Laboratory data

As measured, Gd3Ga5O12 (garnet, Ia-3d, Z = 8) is found to have a unit cell volume of 1902 Å³.
As measured, HfC (B1 (NaCl), Fm-3m, Z = 4, MC_x) is found to have a unit cell volume of 99.64 Å³.